Computed values

Task: estimate the HSE06 result for Magnéli phase V<sub>7</sub>O<sub>13</sub>.
Answer: hole DOS effective mass 3.2 mₑ and effective DOS N<sub>v</sub> (T = 300 K) 1.5e+20 per cm³

Q: What does r2SCAN+U+rVV10 give for NiH<sub>2</sub>I<sub>2</sub> in C2/m?
A: The hole DOS effective mass is 2.8 mₑ, the effective DOS N<sub>v</sub> (T = 300 K) is 1.2e+20 per cm³ and the energy separation to the next valence band of the same spin is 0.12 eV.

Q: What does r2SCAN+rVV10 give for MnN<sub>2</sub>O<sub>2</sub> in P2<sub>1</sub>/m?
A: The hole DOS effective mass is 7.1 mₑ, the effective DOS N<sub>v</sub> (T = 300 K) is 4.8e+20 per cm³ and the energy separation to the next valence band of the same spin is 0.15 eV.

Q: What does r2SCAN+rVV10 give for C<sub>9</sub>H<sub>4</sub>Ag<sub>2</sub>N<sub>2</sub>O<sub>3</sub> in C2/c?
A: The hole DOS effective mass is 2.9 mₑ, the effective DOS N<sub>v</sub> (T = 300 K) is 1.2e+20 per cm³ and the energy offset between the first and second valence bands is 0.20 eV.

Q: What does r2SCAN+U+rVV10 give for C4H14Br2N2NiO6 in P21/c?
A: The hole DOS effective mass is 4.0 mₑ, the effective DOS N<sub>v</sub> (T = 300 K) is 2e+20 per cm³, the energy separation to the next valence band of the same spin is 0.02 eV and the depth of the opposite-spin valence-band top below the VBM is 0.24 eV.

Task: estimate the r2SCAN+rVV10 result for RhPoBr in C2/m.
Answer: hole DOS effective mass 1.7 mₑ, effective DOS N<sub>v</sub> (T = 300 K) 5.4e+19 per cm³ and energy offset between the first and second valence bands 0.32 eV

Task: estimate the r2SCAN+rVV10 result for AuAlSe2 in Ibam.
Answer: hole DOS effective mass 0.40 mₑ, effective DOS N<sub>v</sub> (T = 300 K) 6.4e+18 per cm³ and energy offset between the first and second valence bands 1.79 eV

Task: estimate the r2SCAN+rVV10 result for C<sub>5</sub>H<sub>5</sub>CdIN<sub>6</sub>O in P2<sub>1</sub>/c.
Answer: hole DOS effective mass 13 mₑ, effective DOS N<sub>v</sub> (T = 300 K) 1.2e+21 per cm³ and energy offset between the first and second valence bands 0.00 eV

Task: estimate the r2SCAN+rVV10 result for ZnGeF<sub>4</sub> in P-1.
Answer: hole DOS effective mass 3.7 mₑ, effective DOS N<sub>v</sub> (T = 300 K) 1.8e+20 per cm³ and energy offset between the first and second valence bands 0.78 eV

Task: estimate the r2SCAN+rVV10 result for TaNbS<sub>4</sub> in Pm.
Answer: hole DOS effective mass 4.2 mₑ, effective DOS N<sub>v</sub> (T = 300 K) 2.2e+20 per cm³ and energy separation to the next valence band of the same spin 0.23 eV

Q: What does r2SCAN+rVV10 give for TeSe<sub>4</sub> in Cc?
A: The hole DOS effective mass is 3.0 mₑ, the effective DOS N<sub>v</sub> (T = 300 K) is 1.3e+20 per cm³ and the energy offset between the first and second valence bands is 0.35 eV.

Task: estimate the r2SCAN+rVV10 result for CrPSe2S2 in C2/m.
Answer: hole DOS effective mass 3.3 mₑ, effective DOS N<sub>v</sub> (T = 300 K) 1.5e+20 per cm³ and energy separation to the next valence band of the same spin 0.06 eV

Task: estimate the r2SCAN+rVV10 result for SbOF<sub>3</sub> in P2<sub>1</sub>/c.
Answer: hole DOS effective mass 26 mₑ, effective DOS N<sub>v</sub> (T = 300 K) 3.3e+21 per cm³ and energy offset between the first and second valence bands 0.00 eV

Task: estimate the r2SCAN+rVV10 result for CdOsBr<sub>6</sub> in C2/m.
Answer: hole DOS effective mass 6.3 mₑ, effective DOS N<sub>v</sub> (T = 300 K) 3.9e+20 per cm³ and energy separation to the next valence band of the same spin 0.34 eV

Task: estimate the r2SCAN+rVV10 result for Fe<sub>3</sub>Te<sub>2</sub>Se in Cmm2.
Answer: hole DOS effective mass 1.6 mₑ, effective DOS N<sub>v</sub> (T = 300 K) 5.1e+19 per cm³ and energy separation to the next valence band of the same spin 0.15 eV

Q: What does r2SCAN+rVV10 give for SbP<sub>5</sub> in Cm?
A: The hole DOS effective mass is 3.2 mₑ, the effective DOS N<sub>v</sub> (T = 300 K) is 1.4e+20 per cm³ and the energy offset between the first and second valence bands is 0.57 eV.